Calculated properties

Crystal	Symmetry	Case	Method	Result
Al2MgO4 spinel	-	Mg 2p3/2 core electrons	HSE06	core-electron binding energy (CEBE) measured from the VB top 46.47 eV
InZnGeAs3	Cm	negative charge carriers (e⁻)	HSE06 + spin-orbit coupling	Seebeck coefficient at 900 K and a carrier concentration of 1e+18 cm⁻³ -166 μV K⁻¹; Seebeck coefficient at 900 K and a carrier concentration of 1e+19 cm⁻³ -247 μV K⁻¹; Seebeck coefficient at 900 K and a carrier concentration of 1e+20 cm⁻³ -154 μV K⁻¹